Simulation summary

## CrHf2N (P6_3/mmc, No. 194)
OFR2 results
remark: not the ground state
magnetic moment: 2.19 μB/formula unit

## Ga2CrV (Fm-3m, No. 225)
r2SCAN results
net magnetic moment: 0.57 μB/formula unit

## VCrF6Cl2 (Fm-3m, No. 225)
LAK results
remark: another spin order may be lower
magnetic moment: 3.0 μB per formula unit

## Al2TiRu (Fm-3m, No. 225)
PBEsol results
net moment: 0.42 μB/formula unit

## CoLi4TeO6 (C2, No. 5)
PBE+U results
total spin moment: 3.0 μB/formula unit

## BaYb2NiO5 (Immm)
r2SCAN results
remark: 4f moments left out; other calculations of this phase find no net moment
net moment m per formula unit: 2.00 μB

## PdYb (Pnma, No. 62)
r2SCAN results
total spin moment: 0.00 μB/formula unit

## NiRb2Br5 (I4mm, No. 107)
HSE06 results
total magnetic moment per formula unit: 1.00 μB

## AlMo3Si5 (C2, No. 5)
r2SCAN results
net magnetic moment: 0.00 μB/formula unit

## Hf5Ca3C5O3 (R3m, No. 160)
r2SCAN results
remark: the magnetic order is undecided
magnetic moment: 0.37 μB/formula unit

## Al2Ag6Ti (I4/mmm, No. 139)
r2SCAN results
total spin moment: 0.00 μB per formula unit

## Cd2ZnTe2Se (P3m1)
r²SCAN+rVV10 results
total spin moment: 0.00 μB/formula unit